monoclinic CdV2O6 (C2/m, no. 12), free carriers (electrons)
functional: r2SCAN + spin-orbit coupling
Seebeck coefficient at 600 K and a carrier concentration of 1e+18 cm⁻³: -810 μV K⁻¹
Seebeck coefficient at 600 K and a carrier concentration of 1e+19 cm⁻³: -611 μV K⁻¹
Seebeck coefficient at 600 K and a carrier concentration of 1e+20 cm⁻³: -413 μV K⁻¹
Seebeck coefficient at 600 K and a carrier concentration of 1e+21 cm⁻³: -217 μV K⁻¹

3R-Ta2CS2, p-type conduction
functional: r2SCAN + spin-orbit coupling
remark: The undoped crystal's own electrons and holes change the coefficient by 10 μV/K or more up to 10²¹ per cm³ at 300 K, up to 10²¹ at 600 K and up to 10²¹ at 900 K, and the second set's often at heavier doping and lower temperature too. Those values, of which some even have their sign reversed, hang on the overlap, and on giving electrons and holes the same relaxation time. r2SCAN can close a real gap
Seebeck coefficient at 600 K and a carrier concentration of 1e+18 cm⁻³: -18 μV K⁻¹
Seebeck coefficient at 600 K and a carrier concentration of 1e+20 cm⁻³: -19 μV K⁻¹
Seebeck coefficient at 600 K and a carrier concentration of 1e+21 cm⁻³: -20 μV K⁻¹

Sc2MoO6 (P42/mnm), electrons
functional: r2SCAN + spin-orbit coupling
Seebeck coefficient at 600 K and a carrier concentration of 1e+18 cm⁻³: -766 μV K⁻¹
Seebeck coefficient at 600 K and a carrier concentration of 1e+19 cm⁻³: -567 μV K⁻¹
Seebeck coefficient at 600 K and a carrier concentration of 1e+20 cm⁻³: -370 μV K⁻¹
Seebeck coefficient at 600 K and a carrier concentration of 1e+21 cm⁻³: -182 μV K⁻¹

ZrSe2S (P21/m), holes
functional: HSE06 + spin-orbit coupling
Seebeck coefficient at 600 K and a carrier concentration of 1e+18 cm⁻³: 731 μV K⁻¹
Seebeck coefficient at 600 K and a carrier concentration of 1e+19 cm⁻³: 532 μV K⁻¹
Seebeck coefficient at 600 K and a carrier concentration of 1e+20 cm⁻³: 335 μV K⁻¹
Seebeck coefficient at 600 K and a carrier concentration of 1e+21 cm⁻³: 147 μV K⁻¹

monoclinic C2H3CuN4S (P21/c, no. 14), p-type conduction
functional: HSE06 + spin-orbit coupling
remark: The holes are so heavy that they may hop rather than move in bands, which the calculation assumes
Seebeck coefficient at 600 K and a carrier concentration of 1e+18 cm⁻³: 802 μV K⁻¹
Seebeck coefficient at 600 K and a carrier concentration of 1e+19 cm⁻³: 604 μV K⁻¹
Seebeck coefficient at 600 K and a carrier concentration of 1e+20 cm⁻³: 405 μV K⁻¹
Seebeck coefficient at 600 K and a carrier concentration of 1e+21 cm⁻³: 206 μV K⁻¹

Ag2InGaSe4 (I-4), holes
functional: r2SCAN + spin-orbit coupling
remark: The undoped crystal's own electrons and holes change the coefficient by 10 μV/K or more up to 10¹⁸ per cm³ at 600 K and up to 10¹⁹ at 900 K, and the second set's often at heavier doping and lower temperature too. Those values, of which some even have their sign reversed, hang on the gap, and on giving electrons and holes the same relaxation time. r2SCAN usually makes a gap too narrow. HSE06 gives these bands a gap of 1.15 eV
Seebeck coefficient at 600 K and a carrier concentration of 1e+18 cm⁻³: 600 μV K⁻¹
Seebeck coefficient at 600 K and a carrier concentration of 1e+19 cm⁻³: 420 μV K⁻¹
Seebeck coefficient at 600 K and a carrier concentration of 1e+20 cm⁻³: 242 μV K⁻¹
Seebeck coefficient at 600 K and a carrier concentration of 1e+21 cm⁻³: 109 μV K⁻¹

orthorhombic SnO (Pbcm, no. 57), p-type conduction
functional: r2SCAN + spin-orbit coupling
Seebeck coefficient at 600 K and a carrier concentration of 1e+18 cm⁻³: 761 μV K⁻¹
Seebeck coefficient at 600 K and a carrier concentration of 1e+19 cm⁻³: 563 μV K⁻¹
Seebeck coefficient at 600 K and a carrier concentration of 1e+20 cm⁻³: 365 μV K⁻¹
Seebeck coefficient at 600 K and a carrier concentration of 1e+21 cm⁻³: 172 μV K⁻¹

aeschynite-type CaTa2O6, free carriers (electrons)
functional: r2SCAN + spin-orbit coupling
Seebeck coefficient at 600 K and a carrier concentration of 1e+18 cm⁻³: -699 μV K⁻¹
Seebeck coefficient at 600 K and a carrier concentration of 1e+19 cm⁻³: -501 μV K⁻¹
Seebeck coefficient at 600 K and a carrier concentration of 1e+20 cm⁻³: -306 μV K⁻¹
Seebeck coefficient at 600 K and a carrier concentration of 1e+21 cm⁻³: -136 μV K⁻¹

orthorhombic Mg3CrN4 (Pmn21, no. 31), p-type conduction
functional: r2SCAN + spin-orbit coupling
Seebeck coefficient at 600 K and a carrier concentration of 1e+18 cm⁻³: 771 μV K⁻¹
Seebeck coefficient at 600 K and a carrier concentration of 1e+19 cm⁻³: 573 μV K⁻¹
Seebeck coefficient at 600 K and a carrier concentration of 1e+20 cm⁻³: 376 μV K⁻¹
Seebeck coefficient at 600 K and a carrier concentration of 1e+21 cm⁻³: 192 μV K⁻¹

rhombohedral K3SbSe4 (R3c, no. 161), free carriers (electrons)
functional: HSE06 + spin-orbit coupling
Seebeck coefficient at 600 K and a carrier concentration of 1e+18 cm⁻³: -543 μV K⁻¹
Seebeck coefficient at 600 K and a carrier concentration of 1e+19 cm⁻³: -347 μV K⁻¹
Seebeck coefficient at 600 K and a carrier concentration of 1e+20 cm⁻³: -170 μV K⁻¹
Seebeck coefficient at 600 K and a carrier concentration of 1e+21 cm⁻³: -66 μV K⁻¹

monoclinic MgZn2O3 (Cc, no. 9), free carriers (electrons)
functional: r2SCAN + spin-orbit coupling
Seebeck coefficient at 600 K and a carrier concentration of 1e+18 cm⁻³: -418 μV K⁻¹
Seebeck coefficient at 600 K and a carrier concentration of 1e+19 cm⁻³: -226 μV K⁻¹
Seebeck coefficient at 600 K and a carrier concentration of 1e+20 cm⁻³: -79 μV K⁻¹

NH4Be2(BO3)F2 (R3), electrons
functional: r2SCAN + spin-orbit coupling
Seebeck coefficient at 600 K and a carrier concentration of 1e+18 cm⁻³: -512 μV K⁻¹
Seebeck coefficient at 600 K and a carrier concentration of 1e+19 cm⁻³: -316 μV K⁻¹
Seebeck coefficient at 600 K and a carrier concentration of 1e+20 cm⁻³: -138 μV K⁻¹